{"formula": "PdGeTe", "sg": "F-43m", "xc": "SevenNet-l3i5 (machine-learned potential)", "elastic tensor component C11 [GPa]": 91.66, "elastic tensor component C12 [GPa]": 74.09, "elastic tensor component C44 [GPa]": -16.33}
{"formula": "β-NaBH4", "sg": "P42/nmc", "xc": "RPBE", "remark": "in the model cell's axes, which needn't be the real crystal's", "elastic tensor component C11 [GPa]": 27.3, "elastic tensor component C12 [GPa]": 3.1, "elastic tensor component C13 [GPa]": 11.6, "elastic tensor component C33 [GPa]": 30.2, "elastic tensor component C44 [GPa]": 8.3, "elastic tensor component C66 [GPa]": 2.4}
{"formula": "cubic Cr2NiO4", "xc": "r2SCAN", "remark": "in the listed cell's axes, as a mean over any domains of the calculated Imma structure", "elastic tensor component C11 [GPa]": 258, "elastic tensor component C12 [GPa]": 167, "elastic tensor component C13 [GPa]": 167, "elastic tensor component C33 [GPa]": 258, "elastic tensor component C44 [GPa]": 82.1, "elastic tensor component C66 [GPa]": 82.1, "expt.": "C11 252 GPa (spinel), C12 140 GPa (spinel), C44 83.5 GPa (spinel)"}
{"formula": "W5B21", "sg": "P63/m", "xc": "revTPSS", "remark": "in the model cell's axes, which needn't be the real crystal's", "elastic tensor component C11 [GPa]": 635, "elastic tensor component C12 [GPa]": 114, "elastic tensor component C13 [GPa]": 154, "elastic tensor component C33 [GPa]": 558, "elastic tensor component C44 [GPa]": 274, "elastic tensor component C66 [GPa]": 260}